{"formula": "hexagonal MoTe2", "xc": "r²SCAN+D4", "total spin moment [μB/formula unit]": 0.00}
{"formula": "GdFeO3", "sg": "Pnma", "xc": "DFT-PBE", "remark": "in its own antiferromagnetic order", "net magnetic moment [μB/formula unit]": 0.00}
{"formula": "InAlSe2S", "sg": "P61", "xc": "DFT (r2SCAN)", "total spin moment [μB/formula unit]": 0.00}
{"formula": "AlO(OH)", "sg": "Cmc21", "xc": "DFT (r2SCAN)", "total magnetic moment [μB per formula unit]": 0.00}
{"formula": "orthorhombic Na2Zn2Si2O7", "sg": "Ama2", "xc": "DFT (r2SCAN)", "net moment [μB per formula unit]": 0.00}
{"formula": "orthorhombic ZrRhGe", "sg": "Pnma", "xc": "DFT (r2SCAN)", "net moment per formula unit [μB]": 0.00}
{"formula": "hexagonal Ti6RhSn2", "sg": "P-62m", "xc": "DFT (r2SCAN)", "total spin moment [μB per formula unit]": 0.00}
{"formula": "orthorhombic Sc3NbMn4", "sg": "Pmmm", "xc": "DFT-PBEsol", "remark": "another spin order may be lower", "total magnetic moment [μB per formula unit]": 5.29}
{"formula": "HfMn", "sg": "Pm-3m", "xc": "DFT-PBE", "net magnetic moment [μB per formula unit]": 0.8}
{"formula": "Fe4PtPd", "sg": "F-43m", "xc": "DFT-PBEsol", "net moment [μB per formula unit]": 9.9}
{"formula": "Cs2CuF6", "sg": "Fm-3m", "xc": "r²SCAN+D3(BJ)", "magnetic moment [μB per formula unit]": 1.00}
{"formula": "rhombohedral BiTiOsO6", "sg": "R3", "xc": "hybrid DFT (HSE06)", "magnetic moment [μB per formula unit]": 0.00}
{"formula": "Th3In5", "sg": "Cmcm", "xc": "DFT-PBE", "total magnetic moment [μB per formula unit]": 0.00}
{"formula": "rhombohedral Ag7Co7Au6Rh6O26", "sg": "R-3", "xc": "r²SCAN+U", "total spin moment [μB per formula unit]": 0.00}
{"formula": "monoclinic AgTe2I", "sg": "P21/c", "xc": "r²SCAN+rVV10", "net magnetic moment [μB/formula unit]": 0.00}
{"formula": "hexagonal CaZnSi", "sg": "P63/mmc", "xc": "DFT-PBEsol", "total magnetic moment [μB per formula unit]": 0.00}
{"formula": "tetragonal Fe4HfN5", "sg": "I-4", "xc": "DFT (r2SCAN)", "magnetic moment per formula unit [μB]": 0.00}
{"formula": "tetragonal AuPN2", "sg": "I-42d", "xc": "DFT (r2SCAN)", "total spin moment per formula unit [μB]": 0.00}
{"formula": "TiMnRh2", "sg": "P4/mmm", "xc": "LDA (VWN)", "remark": "not the ground state", "magnetic moment [μB per formula unit]": 3.91}
{"formula": "monoclinic LaSI", "sg": "P21/c", "xc": "r²SCAN+rVV10", "total magnetic moment [μB/formula unit]": 0.00}
{"formula": "orthorhombic Ba2GdCu3O7", "xc": "DFT (r2SCAN)", "magnetic moment [μB/formula unit]": 0.00}
{"formula": "orthorhombic CsTa8Ru4S2", "sg": "Cmcm", "xc": "r²SCAN+rVV10", "remark": "the magnetic order is undecided", "total spin moment [μB/formula unit]": 1.30}
{"formula": "tetragonal Mn2PtPd5", "sg": "P4/mmm", "xc": "DFT (LDA)", "remark": "another spin order may be lower", "net moment [μB per formula unit]": 8.41}
{"formula": "monoclinic TiPO3F3", "sg": "P21/c", "xc": "r²SCAN+rVV10", "magnetic moment [μB per formula unit]": 0.00}